DFT results

[r²SCAN+rVV10] YMnB (P4/nmm): CIE 1976 lightness = 71, CIE 1976 a* coordinate = 4, yellowness (b*) = 5, colour coordinate C* (CIELAB) = 7
[r²SCAN] Ca2Au2Sn3 (C2/m): CIE 1976 lightness = 82, CIE 1976 a* coordinate = 0.00, yellowness (b*) = 2, colour coordinate C* (CIELAB) = 2
[r²SCAN] V6PdSn (Pm-3): CIE 1976 lightness = 82, CIE 1976 a* coordinate = 0.00, yellowness (b*) = 3, colour coordinate C* (CIELAB) = 3
[r²SCAN] YAuSb2 (P4/nmm): CIE 1976 lightness = 80, CIE 1976 a* coordinate = 0.00, yellowness (b*) = -2, colour coordinate C* (CIELAB) = 2
[r²SCAN] Zn11In3 (Immm): CIE 1976 lightness = 95, CIE 1976 a* coordinate = 0.00, yellowness (b*) = -1, colour coordinate C* (CIELAB) = 1
[r²SCAN] Ca2RhIrSi2 (Ibam): CIE 1976 lightness = 76, CIE 1976 a* coordinate = -4, yellowness (b*) = 12, colour coordinate C* (CIELAB) = 13
[r²SCAN] La4ZnAl3 (R-3m): CIE 1976 lightness = 82, CIE 1976 a* coordinate = 0.00, yellowness (b*) = -7, colour coordinate C* (CIELAB) = 7
[r²SCAN] Sc5MgZn3 (P63/mcm): CIE 1976 lightness = 72, CIE 1976 a* coordinate = 2, yellowness (b*) = -4, colour coordinate C* (CIELAB) = 4